Calculated properties

When hexagonal HgTe (P6₃/mmc) is calculated with PET-MAD-S 1.6 (machine-learned potential), the volume of the unit cell (4 atoms) is 142.3 Å³. When Co2ReO6 (P42/mnm) is calculated with r2SCAN, the volume of the unit cell is 169.0 Å³, the number of atoms in the cell is 18 and the volume per atom is 9.390 Å³. When rhombohedral Y₈P₃NS₄ (R3̄m) is calculated with r2SCAN, the volume of the unit cell (hexagonal axes) is 1010 Å³ and the number of formula units Z is 3. We ran HSE06 on Cr2B3 (Cmcm) and found that its volume of the unit cell is 151.6 Å³ and its number of atoms in the cell is 20. We ran r2SCAN on monoclinic Cu₂RuWO₆ (P2/c) and found that its volume of the unit cell is 263.6 Å³ and its number of atoms in the cell is 20. We ran r2SCAN+SOC on hexagonal HfMoN₂ (P6̄m2) and found that its volume of the unit cell is 50.31 Å³ and its number of atoms in the cell is 4. We ran MACE-MPA-0 (machine-learned potential) on trigonal SrCa₂CuSi₂O₈ (P3̄m1) and found that its volume of the unit cell (14 atoms) is 174.3 Å³. We ran r2SCAN on orthorhombic Pd₃Pt₂Sb (Cmmm) and found that its volume of the unit cell (Z = 2) is 190.1 Å³. When AgGaTe2 (P21/c) is calculated with HSE06, the volume of the unit cell is 488.1 Å³ and the number of formula units Z is 4. When monoclinic Mn₃Ni₇ (C2/m) is calculated with r2SCAN (remark: not the ground state), the volume of the unit cell is 227.9 Å³ and the number of formula units Z is 2. We ran PBEsol on Sc4C2STe (Amm2) and found that its volume of the unit cell is 259.3 Å³ and its number of atoms in the cell is 16. When hexagonal In₂GaAlSe₆ (P6̄m2) is calculated with LDA, the volume of the unit cell is 236.9 Å³ and the number of formula units Z is 1. We ran PET-OMat-S (machine-learned potential) on LiCrTe2 (P-3m1) and found that its volume of the unit cell is 93.28 Å³, its number of formula units Z is 1 and its volume per atom is 23.32 Å³. We ran PBEsol on tetragonal SrSnZr₂O₆ (P4/mmm) and found that its volume of the unit cell is 141.1 Å³, its number of formula units Z is 1 and its volume per atom is 14.11 Å³. When monoclinic In₄GaSb₃As₂ (Cm) is calculated with MACE-MPA-0+D3(BJ) (machine-learned potential), the volume of the unit cell is 619.5 Å³ and the number of formula units Z is 2. When rhombohedral La₂CoNiO₆ (R3̄) is calculated with HISS, the volume of the unit cell (hexagonal axes, Z = 3) is 337.2 Å³. We ran r2SCAN+rVV10 on trigonal YRhGaSb₃ (P3m1) and found that its volume of the unit cell is 1906 Å³ and its number of atoms in the cell is 78. We ran r2SCAN on FrCrSe2 (R-3m) and found that its volume of the unit cell (hexagonal axes, 12 atoms) is 327.0 Å³. When triclinic Pd₅Se (P1̄) is calculated with PBEsol, the volume of the unit cell (6 atoms) is 89.60 Å³ and the volume per atom is 14.93 Å³. When tetragonal Cs₂Cd₂SnSb (P4mm) is calculated with r2SCAN, the volume of the unit cell (6 atoms) is 223.0 Å³. We ran EAM (force field) on tetragonal Ti₃Fe₂Pd (P4/mmm) and found that its volume of the unit cell is 89.57 Å³ and its number of formula units Z is 1. We ran HSE06+D3 on monoclinic AgPO₂ (Pm) and found that its volume of the unit cell (4 atoms) is 62.60 Å³. When tetragonal RbCu₂As₄ (I4/mmm) is calculated with r2SCAN+rVV10, the volume of the unit cell (14 atoms) is 312.8 Å³. When tetragonal Zn₅STe₄ (I4̄) is calculated with rSCAN, the volume of the unit cell is 525.4 Å³, the number of formula units Z is 2 and the volume per atom is 26.27 Å³.